| Compound | Space group | Case | Functional | Result |
|---|---|---|---|---|
| PdCuSn4 | P4/mmm | on the lattice of PdAgSn4 | HSE06 | density of states within about 0.2 eV of the Fermi level 0.367 states/eV per atom; shear modulus (Hill average) 12.46 GPa; Young's modulus (Hill average) 34.65 GPa; elastic constant C11 59.22 GPa; elastic constant C12 49.76 GPa; elastic constant C13 45.29 GPa |
| LaSc2Cu | P4mm | on the lattice of LaY2Cu | HSE06 | calculated band gap 0.0 eV |
| tetragonal Al$_{4}$IrSi$_{2}$Y | P4/mmm | - | r2SCAN | nearest neighbours (Si–Si) 2.29 Å; nearest neighbours (Ir–Al) 2.49 Å; nearest neighbours (Y–Si) 3.16 Å |
| tetragonal Au$_{2}$Mg | I4/mmm | - | r2SCAN | density 13.21 g/cm³; energy above competing phases 6 meV/atom; cohesive energy 3.31 eV/atom; states at Fermi level 0.29 per eV per atom |